Calculations on BaMnSbF (P4/nmm, no. 129) with r2SCAN+rVV10 yield a net moment of 0.00 μB per atom.
Calculations on CsBaFe3F12 (C2/c, no. 15) with r2SCAN+U yield a net moment of 0.00 μB per atom.
With revTPSS, we obtain for CrFeAl4 (Cmmm, no. 65) (remark: the magnetic order is undecided) a net moment of 0.33 μB per atom.
With r²SCAN, we obtain for Gd3Si6N11 (P4bm, no. 100) (remark: the magnetic order is undecided) a net moment of 0.35 μB per atom.